Simulation summary

compound, symmetry, method, remark, result
WMg3O6, "R-3, rhombohedral", DFT (r2SCAN), -, "unit-cell volume (hexagonal axes, Z = 6) 651.0 Å³"
Mn2FeGe2, Pnma, DFT (r2SCAN), -, unit-cell volume (Z = 4) 292.2 Å³
Pb2GeSn, "R-3m, rhombohedral", DFT (PBEsol), -, unit-cell volume (hexagonal axes) 836.1 Å³; number of formula units Z 6
Mg2Sc2SbN5, P-1, r2SCAN+rVV10, -, unit-cell volume 218.2 Å³; number of atoms in the cell 20
Ag2Ta3, "I4/mmm, tetragonal", EAM (force field), doubtful: it relaxed to a cell whose proportions differ from the given one's by over 8%, unit-cell volume (10 atoms) 182.9 Å³
Nb2HfON4, "Cmc21, orthorhombic", DFT (r2SCAN), -, unit-cell volume (Z = 4) 421.4 Å³
Pt2VTa, "Fmmm, orthorhombic", hybrid DFT (HSE06), -, unit-cell volume 239.4 Å³; number of atoms in the cell 16
NaO, "P-62m, hexagonal", DFT (PBE), -, unit-cell volume (12 atoms) 153.9 Å³
HfSnO4, P21/c, DFT (PBE), -, unit-cell volume 152.5 Å³; number of atoms in the cell 12
WNbO5, "I4mm, tetragonal", PET-OMAD-S (machine-learned potential), -, unit-cell volume (Z = 2) 256.3 Å³; volume per atom 18.31 Å³
α-Sn, "Fd-3m, cubic", DFT (r2SCAN), -, unit-cell volume 283.0 Å³; number of atoms in the cell 8
NiAs-type ScTe, P63/mmc, DFT (PBE), -, unit-cell volume (4 atoms) 103.0 Å³